Calculated properties

When Ca2NiIrSb2 (space group Ibam, #72) is calculated with r2SCAN, the magnetic moment per atom is 0.0 μB per atom.
When Fe2RhPt4Cu (space group P4mm) is calculated with r2SCAN, the magnetic moment per atom is 1.1 μB per atom.